- η-Cu3OTi3, (110)-oriented surface, Ti2Cu3O-terminated, with Cu beneath: r2SCAN electron work function 3.67 eV
- C6H12AgN2O8 (No. 2), at 2 GPa: HSE06+D3(BJ) (remark: doubtful: the average over energy may be far from the value at the Fermi level itself, and can even change the other way) mean density of states in a window of roughly ±0.4 eV centred on EF 0.096 states/eV per atom
- AlGaPSb (No. 26): PBEsol min. optical phonon freq. at Γ (imag. as negative) 49.67 cm⁻¹
- La2Ru4Sn3Zn (No. 115): MS1 (remark: doubtful: it includes the strain energy of another functional's geometry) enthalpy of formation -0.31 eV/atom
- brucite-type manganous hydroxide: r²SCAN+U+rVV10 enthalpy of formation -1.47 eV/atom [measured: formation enthalpy -695.4 kJ/mol (298 K, precipitate)]
- Cr3Si-type Nb3Sb, at 8 GPa: OFR2 (remark: doubtful) mean density of states in a window of roughly ±0.2 eV centred on EF 0.551 states/eV per atom
- F-43m TiPtGe(110) on F-43m SiC(110): r²SCAN+rVV10 with HSE06 band edges valence band discontinuity ΔEv (positive if higher in the film) 1.20 eV, conduction band discontinuity ΔEc (positive if higher in the film) 0.48 eV
- tetragonal OsAl2(001) covered by W(110) [Im-3m], coincidence cell 2: r²SCAN+rVV10 closest atomic contact across the interface 2.59 angstrom, interface dipole barrier 1.72 eV
- H interstitial defect at the TiSi2 (C54)(010) / Si(001) interface, 1.35×10¹⁴ per cm²: r2SCAN (remark: the contact is strongly strained; an idealized interface; this method failed its lab check) interfacial segregation energy (Si bulk reference) -1.66 eV, interface segregation energy relative to bulk C54-TiSi2 -0.39 eV, impurity energy in bulk C54 TiSi2 referenced to bulk Si -1.27 eV
- Ag2CuTe4V (No. 111): r²SCAN with spin–orbit coupling (remark: The undoped crystal's own electrons and holes change the coefficient by 10 μV/K or more up to 10¹⁸ per cm³ at 600 K and up to 10¹⁹ at 900 K, and the second set's often at heavier doping and lower temperature too. Those values hang on the gap, and on giving electrons and holes the same relaxation time. r2SCAN usually makes a gap too narrow) S (undoped, 300 K) 652 uV/K, S (undoped, 600 K) 378 uV/K, S (undoped, 900 K) 282 uV/K
- B4Ca2Ir3Rh3 (No. 10): r2SCAN ε″ (interband, 3 eV) 12, ε″ (interband, 5 eV) 8.0
- Au2Se4SiSr (No. 23), (010)-oriented surface, 15.4 Å film: r2SCAN surface electron affinity χ 3.85 eV
- Ba2MnO3 (No. 71), on the lattice of Sr2MnO3: HSE06 (remark: without LO-TO splitting) highest Γ-point phonon frequency 543 cm⁻¹
- O11Se2V2 (No. 15), Si_V center: DD-RSH-CAM (3+/2+) triple donor level above the valence band 1.21 eV, (3+/2+) triple donor level below the conduction band 4.24 eV, (0/1-) acceptor level above the valence band 4.68 eV, (0/1-) acceptor level below the conduction band 0.77 eV
- hexagonal C40 titanium disilicide: HSE06 calculated energy band gap 0.00 eV [measured: TiSi2 (ε): band gap 0 eV (metallic, no gap)]
- CoI6Pa (No. 162): r²SCAN+U+rVV10 shifted to the HSE06 gap n(0) 2.40, electronic contribution to the dielectric constant 5.78, refractive index at a wavelength of 589 nm 3.25, optical anisotropy Δn in the long-wavelength limit 0.248, optical anisotropy Δn (589 nm) 1.396, direct-transition absorption onset at α = 1 × 10⁴ cm⁻¹ 1.60 eV
- Al3PSb2 (No. 44), +4.5% biaxial strain in the (001) plane, other dimensions held: DD-r²SCANH calculated lowest direct bandgap 1.562 eV
- WCu5 (R32): TASK spin polarization P close to the Fermi level 31.59 %, largest local magnetic moment (spin contribution) 1.052 μ_B
- Al2CrCuS8Ti2 (No. 8), at 600 K: r2SCAN lattice thermal conductivity 3.8 W/m-K, isotopically pure lattice thermal conductivity 3.9 W/m-K, lattice thermal conductivity including grain-boundary scattering (100 nm grains) 2.4 W/m-K, lattice thermal diffusivity (D_lat) 1.7 mm²/s, CV 2.23 MJ/(m³ K), heat-capacity-weighted anharmonic linewidth-to-frequency ratio in percent 2.8
- Cu3O5Sr2 (No. 71): r2SCAN electron density-of-states effective mass 4.9 m_e, effective density of states for electrons at T = 300 K 2.7e+20 cm^-3, CB1–CB2 separation within the CBM spin channel 0.11 eV, hole effective mass 1.6 m_e, hole DOS mass mdh 3.2 m_e, 300 K effective density of valence-band states NV 1.5e+20 cm^-3
- half-Heusler GdPtSb: r2SCAN average on-site force constant of Gd 155 N/m, average on-site force constant of Pt 94 N/m, average on-site force constant of Sb 123 N/m
- Fe2BiSbO8 (Immm), +0.8% uniaxial strain along [100]: HSE06 unit cell dimension a 6.345 angstrom, b-axis lattice constant 6.489 angstrom, unit-cell parameter c 6.699 angstrom, crystal density 6.868 g/cm³, nearest-neighbor distance averaged over all atoms 2.000 angstrom, longest Fe–X distance (X = first-shell neighbor) 2.039 angstrom
- wurtzite gallium(III) antimonide, hole carriers: r²SCAN with spin–orbit coupling (remark: The undoped crystal's own electrons and holes change the coefficient by 10 μV/K or more up to 10¹⁹ per cm³ at 600 K and up to 10¹⁹ at 900 K, and the second set's often at heavier doping and lower temperature too. Those values, of which some even have their sign reversed, hang on the gap, and on giving electrons and holes the same relaxation time. r2SCAN usually makes a gap too narrow. HSE06 gives these bands a gap of 0.50 eV) thermoelectric power at 600 K and a carrier density of 1e+18 cm⁻³ -8 uV/K, thermoelectric power at 600 K and a carrier density of 1e+19 cm⁻³ 232 uV/K, thermoelectric power at 600 K and a carrier density of 1e+20 cm⁻³ 120 uV/K
- Ba3LaS6Sc (No. 167): r²SCAN with spin–orbit coupling band gap Eg including spin-orbit coupling (r2SCAN) 2.36 eV